Computed values

Compound & Space group & Theory & Remark & Mixing energy relative to WPt$_5$ and MoPt$_5$ in the Cmmm structure [meV/atom] \\
\hline
MoWPt10 & C2/m & TPSS & doubtful: it includes the strain energy of another functional's geometry & -0.422 \\